Computed values

Calculations on Rb2CeZn3F12 (space group R-3m) with r2SCAN shifted to the HSE06 gap yield an ordinary-ray index of refraction at a wavelength of 589 nm of 1.57 and a refractive index nc at 589 nm of 1.54.
Calculations on K3BiOs2O9 (space group P-3m1) with DFT (r2SCAN) yield an electronic DOS at the Fermi energy of 0.34 per eV per atom.
Calculations on ThHTeI (space group R3m) (at 600 K) with r2SCAN+rVV10 yield a cubic force at classical thermal amplitudes (% of harmonic) of 25, a 100 × τ_4ph⁻¹/τ_total⁻¹ for heat-carrying modes of 10 and a percentage of κ_lat carried by phonon coherences of 1.
Calculations on Heusler YPd2Sn with PBEsol + SOC yield a superconducting critical temperature Tc at μ* = 0.10 of 6.0 K and a superconducting critical temperature Tc at μ* = 0.16 of 4.6 K.